Computed values

At the r2SCAN meta-GGA level, SbAs2P (space group #99) shows a N(EF) including spin-orbit coupling of 0.10 per eV per atom.
According to r2SCAN meta-GGA, ZnNi3La2Sb4 (space group #115) has a N(EF) including spin-orbit coupling of 0.38 per eV per atom.
At the r2SCAN meta-GGA level, CuPt6Mg5 (space group #71) shows a N(EF) including spin-orbit coupling of 0.27 per eV per atom and a cohesive energy with SOC of 4.37 eV per atom.
At the r2SCAN meta-GGA level, Tc2PuGe2C (space group #123) shows a N(EF) including spin-orbit coupling of 0.85 per eV per atom.
At the r2SCAN meta-GGA level, ZnAu2Ag8 (space group #12) shows a N(EF) including spin-orbit coupling of 0.25 per eV per atom.
At the r2SCAN meta-GGA level, SnIn3Pd (space group #12) shows a N(EF) including spin-orbit coupling of 0.40 per eV per atom.
At the r2SCAN meta-GGA level, Ir2RhHf (space group #123) shows a N(EF) including spin-orbit coupling of 0.69 per eV per atom and a cohesive energy with SOC of 6.84 eV per atom.
According to r2SCAN meta-GGA, Al4Ir5Co (space group #123) has a N(EF) including spin-orbit coupling of 0.26 per eV per atom and a cohesive energy with SOC of 5.87 eV per atom.
According to r2SCAN meta-GGA, Pt3Pd2V (space group #11) has a N(EF) including spin-orbit coupling of 0.90 per eV per atom.
At the r2SCAN meta-GGA level, W3V3Ge2 (space group #155) shows a N(EF) including spin-orbit coupling of 0.40 per eV per atom.
According to r2SCAN meta-GGA, Pt3FeLa2Si4 (space group #115) has a N(EF) including spin-orbit coupling of 0.41 per eV per atom and a cohesive energy with SOC of 5.67 eV per atom.
According to r2SCAN meta-GGA, GaAu4Cu3 (space group #51) has a N(EF) including spin-orbit coupling of 0.28 per eV per atom.